crystal, space group, system, functional, cost of replacing a hole by a proton [eV]
ZnCaSi3O8, P-1, H_i, "derived from the study of a defect (r2SCAN, against HSE06's band edges), and from the study of self-trapping (r2SCAN, with the carrier's self-interaction removed)", -1.24